DFT results

Q: What does r2SCAN give for monoclinic gadolinium tungsten oxide (Gd2W2O9) (No. 14)?
A: The O a-axis RMS displacement at 298 K is 0.081 angstrom, the rms displacement u_rms of O along [010] at T = 298 K is 0.081 angstrom and the u_rms of O along c at 298 K is 0.085 angstrom.

Task: estimate the r2SCAN result for monoclinic praseodymium erbium sulfide (PrEr3S6) (No. 11).
Answer: Pr a-axis RMS displacement at 298 K 0.082 angstrom, rms displacement u_rms of Pr along [010] at T = 298 K 0.074 angstrom, u_rms of Pr along c at 298 K 0.083 angstrom, Er a-axis RMS displacement at 298 K 0.088 angstrom, rms displacement u_rms of Er along [010] at T = 298 K 0.081 angstrom and u_rms of Er along c at 298 K 0.083 angstrom

Task: estimate the r2SCAN result for monoclinic calcium copper zirconium sulfide (Ca2Cu2ZrS5) (No. 12).
Answer: Zr a-axis RMS displacement at 298 K 0.097 angstrom, rms displacement u_rms of Zr along [010] at T = 298 K 0.085 angstrom, u_rms of Zr along c at 298 K 0.092 angstrom, S a-axis RMS displacement at 298 K 0.095 angstrom, rms displacement u_rms of S along [010] at T = 298 K 0.089 angstrom and u_rms of S along c at 298 K 0.098 angstrom

Q: What does r2SCAN give for monoclinic Tb2Te4O11 (No. 15)?
A: The O a-axis RMS displacement at 298 K is 0.093 angstrom, the rms displacement u_rms of O along [010] at T = 298 K is 0.098 angstrom and the u_rms of O along c at 298 K is 0.104 angstrom.

Q: What does r2SCAN give for tetragonal zirconium tantalum nitride (ZrTa2N) (No. 129)?
A: The u_rms of Zr along c at 298 K is 0.061 angstrom, the u_rms,⊥c(Zr, 298 K) is 0.060 angstrom, the u_rms of Ta along c at 298 K is 0.060 angstrom, the u_rms,⊥c(Ta, 298 K) is 0.061 angstrom, the u_rms of N along c at 298 K is 0.064 angstrom and the u_rms,⊥c(N, 298 K) is 0.067 angstrom.

Task: estimate the r2SCAN result for Ca2RhHfO6 (P21/c).
Answer: Hf a-axis RMS displacement at 298 K 0.058 angstrom, rms displacement u_rms of Hf along [010] at T = 298 K 0.055 angstrom, u_rms of Hf along c at 298 K 0.057 angstrom, O a-axis RMS displacement at 298 K 0.079 angstrom, rms displacement u_rms of O along [010] at T = 298 K 0.079 angstrom and u_rms of O along c at 298 K 0.080 angstrom

Task: estimate the r²SCAN+rVV10 result for tetragonal Sr4SbPO (No. 107).
Answer: u_rms of Sr along c at 298 K 0.115 angstrom, u_rms,⊥c(Sr, 298 K) 0.119 angstrom, u_rms of Sb along c at 298 K 0.085 angstrom, u_rms,⊥c(Sb, 298 K) 0.100 angstrom, u_rms of P along c at 298 K 0.093 angstrom and u_rms,⊥c(P, 298 K) 0.112 angstrom

Q: What does r²SCAN+rVV10 give for monoclinic Sr2GeSe2S2 (No. 11)?
A: The Se a-axis RMS displacement at 298 K is 0.117 angstrom, the rms displacement u_rms of Se along [010] at T = 298 K is 0.191 angstrom, the u_rms of Se along c at 298 K is 0.102 angstrom, the S a-axis RMS displacement at 298 K is 0.116 angstrom, the rms displacement u_rms of S along [010] at T = 298 K is 0.100 angstrom and the u_rms of S along c at 298 K is 0.117 angstrom.

Q: What does r²SCAN+rVV10 give for TlSbTe2 (R-3m)?
A: The u_rms of Tl along c at 298 K is 0.145 angstrom, the u_rms,⊥c(Tl, 298 K) is 0.150 angstrom, the u_rms of Sb along c at 298 K is 0.137 angstrom, the u_rms,⊥c(Sb, 298 K) is 0.125 angstrom, the u_rms of Te along c at 298 K is 0.113 angstrom and the u_rms,⊥c(Te, 298 K) is 0.102 angstrom.

Task: estimate the r2SCAN result for herbertsmithite (Cu3Zn(OH)6Cl2).
Answer: u_rms of H along c at 298 K 0.175 angstrom, u_rms,⊥c(H, 298 K) 0.149 angstrom, u_rms of Cl along c at 298 K 0.108 angstrom and u_rms,⊥c(Cl, 298 K) 0.124 angstrom

Q: What does r2SCAN give for orthorhombic dysprosium gallium sulfide (Dy3GaS6) (No. 36)?
A: The S a-axis RMS displacement at 298 K is 0.089 angstrom, the rms displacement u_rms of S along [010] at T = 298 K is 0.091 angstrom and the u_rms of S along c at 298 K is 0.089 angstrom.

Q: What does r2SCAN give for Er(OH)3 (P63/m)?
A: The u_rms of Er along c at 298 K is 0.063 angstrom, the u_rms,⊥c(Er, 298 K) is 0.080 angstrom, the u_rms of O along c at 298 K is 0.095 angstrom, the u_rms,⊥c(O, 298 K) is 0.092 angstrom, the u_rms of H along c at 298 K is 0.232 angstrom and the u_rms,⊥c(H, 298 K) is 0.154 angstrom.

Task: estimate the r2SCAN result for orthorhombic beryllium tin nitride (BeSnN2) (No. 33).
Answer: Be a-axis RMS displacement at 298 K 0.075 angstrom, rms displacement u_rms of Be along [010] at T = 298 K 0.070 angstrom, u_rms of Be along c at 298 K 0.071 angstrom, Sn a-axis RMS displacement at 298 K 0.057 angstrom, rms displacement u_rms of Sn along [010] at T = 298 K 0.059 angstrom and u_rms of Sn along c at 298 K 0.060 angstrom

Q: What does r²SCAN+U give for tetragonal sodium uranium molybdenum oxide (Na4UMo4O16) (No. 88)?
A: The u_rms of Na along c at 298 K is 0.118 angstrom, the u_rms,⊥c(Na, 298 K) is 0.130 angstrom, the u_rms of U along c at 298 K is 0.085 angstrom, the u_rms,⊥c(U, 298 K) is 0.078 angstrom, the u_rms of Mo along c at 298 K is 0.095 angstrom and the u_rms,⊥c(Mo, 298 K) is 0.089 angstrom.

Task: estimate the r²SCAN+rVV10 result for Ba2GeTe2Se2 (P21/m).
Answer: Te a-axis RMS displacement at 298 K 0.135 angstrom, rms displacement u_rms of Te along [010] at T = 298 K 0.161 angstrom, u_rms of Te along c at 298 K 0.116 angstrom, Se a-axis RMS displacement at 298 K 0.127 angstrom, rms displacement u_rms of Se along [010] at T = 298 K 0.105 angstrom and u_rms of Se along c at 298 K 0.128 angstrom

Q: What does r2SCAN give for rhombohedral YZnAsO (No. 166)?
A: The u_rms of Y along c at 298 K is 0.070 angstrom, the u_rms,⊥c(Y, 298 K) is 0.074 angstrom, the u_rms of Zn along c at 298 K is 0.107 angstrom, the u_rms,⊥c(Zn, 298 K) is 0.094 angstrom, the u_rms of As along c at 298 K is 0.079 angstrom and the u_rms,⊥c(As, 298 K) is 0.081 angstrom.

Task: estimate the r²SCAN+U result for triclinic BaLaBiNiO6 (No. 1).
Answer: Ba a-axis RMS displacement at 298 K 0.079 angstrom, rms displacement u_rms of Ba along [010] at T = 298 K 0.079 angstrom, u_rms of Ba along c at 298 K 0.078 angstrom, La a-axis RMS displacement at 298 K 0.085 angstrom, rms displacement u_rms of La along [010] at T = 298 K 0.087 angstrom and u_rms of La along c at 298 K 0.087 angstrom

Task: estimate the r²SCAN+U result for Ba2Mn(PO4)2 (P21/c).
Answer: P a-axis RMS displacement at 298 K 0.092 angstrom, rms displacement u_rms of P along [010] at T = 298 K 0.094 angstrom, u_rms of P along c at 298 K 0.085 angstrom, O a-axis RMS displacement at 298 K 0.131 angstrom, rms displacement u_rms of O along [010] at T = 298 K 0.131 angstrom and u_rms of O along c at 298 K 0.126 angstrom

Task: estimate the r2SCAN result for TaFeSi (Pnma).
Answer: Ta a-axis RMS displacement at 298 K 0.055 angstrom, rms displacement u_rms of Ta along [010] at T = 298 K 0.058 angstrom, u_rms of Ta along c at 298 K 0.057 angstrom, Fe a-axis RMS displacement at 298 K 0.061 angstrom, rms displacement u_rms of Fe along [010] at T = 298 K 0.075 angstrom and u_rms of Fe along c at 298 K 0.058 angstrom

Q: What does r²SCAN+rVV10 give for monoclinic Hg3ZrS2Cl6 (No. 14)?
A: The Hg a-axis RMS displacement at 298 K is 0.190 angstrom, the rms displacement u_rms of Hg along [010] at T = 298 K is 0.135 angstrom, the u_rms of Hg along c at 298 K is 0.139 angstrom, the Zr a-axis RMS displacement at 298 K is 0.109 angstrom, the rms displacement u_rms of Zr along [010] at T = 298 K is 0.129 angstrom and the u_rms of Zr along c at 298 K is 0.120 angstrom.

Q: What does r2SCAN give for monoclinic hafnium nitride (Hf3N4) (No. 12)?
A: The Hf a-axis RMS displacement at 298 K is 0.058 angstrom, the rms displacement u_rms of Hf along [010] at T = 298 K is 0.055 angstrom, the u_rms of Hf along c at 298 K is 0.055 angstrom, the N a-axis RMS displacement at 298 K is 0.064 angstrom, the rms displacement u_rms of N along [010] at T = 298 K is 0.060 angstrom and the u_rms of N along c at 298 K is 0.062 angstrom.

Q: What does r2SCAN give for Zn2InGaO5 (P63/mmc)?
A: The u_rms of O along c at 298 K is 0.078 angstrom and the u_rms,⊥c(O, 298 K) is 0.078 angstrom.

Task: estimate the r²SCAN+rVV10 result for tetragonal Ga2TeSe4 (No. 87).
Answer: u_rms of Ga along c at 298 K 0.086 angstrom, u_rms,⊥c(Ga, 298 K) 0.115 angstrom, u_rms of Te along c at 298 K 0.096 angstrom, u_rms,⊥c(Te, 298 K) 0.116 angstrom, u_rms of Se along c at 298 K 0.100 angstrom and u_rms,⊥c(Se, 298 K) 0.107 angstrom

Q: What does r2SCAN give for tetragonal magnesium cadmium zinc oxide (Mg30CdZnO32) (No. 123)?
A: The u_rms of O along c at 298 K is 0.064 angstrom and the u_rms,⊥c(O, 298 K) is 0.064 angstrom.

Task: estimate the r²SCAN+U result for monoclinic Sr2FeSbO6 (No. 14).
Answer: Sr a-axis RMS displacement at 298 K 0.080 angstrom, rms displacement u_rms of Sr along [010] at T = 298 K 0.085 angstrom, u_rms of Sr along c at 298 K 0.081 angstrom, Fe a-axis RMS displacement at 298 K 0.062 angstrom, rms displacement u_rms of Fe along [010] at T = 298 K 0.062 angstrom and u_rms of Fe along c at 298 K 0.062 angstrom

Task: estimate the r²SCAN+rVV10 result for monoclinic (H3O)Nd(SO4)2 (No. 14).
Answer: S a-axis RMS displacement at 298 K 0.092 angstrom, rms displacement u_rms of S along [010] at T = 298 K 0.080 angstrom, u_rms of S along c at 298 K 0.082 angstrom, O a-axis RMS displacement at 298 K 0.119 angstrom, rms displacement u_rms of O along [010] at T = 298 K 0.114 angstrom and u_rms of O along c at 298 K 0.112 angstrom

Task: estimate the r²SCAN+rVV10 result for orthorhombic MoO2F2 (No. 63).
Answer: F a-axis RMS displacement at 298 K 0.124 angstrom, rms displacement u_rms of F along [010] at T = 298 K 0.125 angstrom and u_rms of F along c at 298 K 0.100 angstrom

Task: estimate the r2SCAN result for changoite (Na2Zn(SO4)2·4H2O).
Answer: H a-axis RMS displacement at 298 K 0.175 angstrom, rms displacement u_rms of H along [010] at T = 298 K 0.177 angstrom, u_rms of H along c at 298 K 0.172 angstrom, S a-axis RMS displacement at 298 K 0.094 angstrom, rms displacement u_rms of S along [010] at T = 298 K 0.100 angstrom and u_rms of S along c at 298 K 0.097 angstrom

Task: estimate the r2SCAN result for tetragonal Ni-Pt compound NiPt3 (No. 123).
Answer: u_rms of Ni along c at 298 K 0.066 angstrom, u_rms,⊥c(Ni, 298 K) 0.073 angstrom, u_rms of Pt along c at 298 K 0.067 angstrom and u_rms,⊥c(Pt, 298 K) 0.063 angstrom

Q: What does r2SCAN give for orthorhombic barium bismuth oxide (Ba2Bi2O7) (No. 74)?
A: The O a-axis RMS displacement at 298 K is 0.090 angstrom, the rms displacement u_rms of O along [010] at T = 298 K is 0.102 angstrom and the u_rms of O along c at 298 K is 0.096 angstrom.

Task: estimate the r2SCAN result for monoclinic manganese vanadium selenide (MnV2Se4) (No. 12).
Answer: Mn a-axis RMS displacement at 298 K 0.097 angstrom, rms displacement u_rms of Mn along [010] at T = 298 K 0.105 angstrom, u_rms of Mn along c at 298 K 0.106 angstrom, V a-axis RMS displacement at 298 K 0.083 angstrom, rms displacement u_rms of V along [010] at T = 298 K 0.078 angstrom and u_rms of V along c at 298 K 0.076 angstrom

Q: What does r²SCAN+U+rVV10 give for hexagonal francium iron chloride (Fr3Fe2Cl9) (No. 194)?
A: The u_rms of Fr along c at 298 K is 0.158 angstrom, the u_rms,⊥c(Fr, 298 K) is 0.152 angstrom, the u_rms of Fe along c at 298 K is 0.130 angstrom, the u_rms,⊥c(Fe, 298 K) is 0.143 angstrom, the u_rms of Cl along c at 298 K is 0.150 angstrom and the u_rms,⊥c(Cl, 298 K) is 0.152 angstrom.